- Li₂Cu₃(SeO₃)₂(SeO₄)₂ (space group C2/c, no. 15), 600 K: r2SCAN median free path ℓ of the phonons that carry heat 12 nm, v_median of heat-carrying phonons 2.0 km s⁻¹, median relaxation time τ of the heat carriers 5.6 ps
- ZnPbP₂ (zinc lead phosphide) (space group I-42d, no. 122): PBEsol volume 23.5 Å³ per atom
- Y₂Rh₅AgB₂ (yttrium rhodium silver boride) (space group P4/mbm, no. 127): r2SCAN avg. Bader charge (Y) 1.71 e, avg. Bader charge (Rh) -0.58 e, avg. Bader charge (Ag) -0.20 e, avg. Bader charge (B) -0.14 e
- YCrSnO₆ (yttrium chromium tin oxide) (space group Cc, no. 9): HSE06 computed direct band gap 1.83 eV, computed band gap in the presence of spin-orbit coupling 1.71 eV